Task: estimate the r²SCAN result for Cs₂Pb₂S₃ (I2₁3, #199).
Answer: unit cell volume 1196 Å³ and number of formula units Z 4

Task: estimate the r²SCAN result for ScTi2B4 (Immm).
Answer: unit-cell volume 144.8 Å³, number of formula units Z 2 and volume per atom 10.34 Å³

Task: estimate the PET-OMat-S (machine-learned potential) result for Bi₂SnZn (I4̄2d, #122).
Answer: volume of the unit cell 581.6 Å³ and number of formula units Z 4

Task: estimate the PBE+SOC result for NbRu (R3̄m, #166).
Answer: unit cell volume (hexagonal axes) 96.83 Å³, number of formula units Z 3 and volume per atom 16.14 Å³

Task: estimate the PBE result for PbSn (P63/mmc).
Answer: unit cell volume 132.8 Å³ and number of formula units Z 2

Q: What does PET-OMAD-S (machine-learned potential) give for Ni₃Te₄ (R3̄m, #166)?
A: The volume of the unit cell (hexagonal axes) is 414.1 Å³ and the number of atoms in the cell is 21.

Q: What does r²SCAN give for Cu₂GeSiY (I4mm, #107)?
A: The unit cell volume is 161.2 Å³ and the number of formula units Z is 2.

Task: estimate the r2SCAN+rVV10 result for HO₅PSi (C2/c, #15).
Answer: unit cell volume (Z = 4) 289.0 Å³

Task: estimate the Stillinger-Weber (force field) result for SeTe₃Zn₄ (Cm, #8).
Answer: unit cell volume 561.9 Å³, number of formula units Z 2 and volume per atom 35.12 Å³

Q: What does r²SCAN give for BiO₆ScSr₂ (Fm3̄m, #225)?
A: The volume of the conventional unit cell is 560.0 Å³ and the number of formula units Z is 4.

Task: estimate the r²SCAN result for SiTe₄Zn₂ (I4̄2m, #121).
Answer: unit cell volume (Z = 2) 424.2 Å³

Q: What does rSCAN give for hafnium germanate (HfGeO₄) (Cmmm, #65)?
A: The unit cell volume is 130.7 Å³ and the number of atoms in the cell is 12.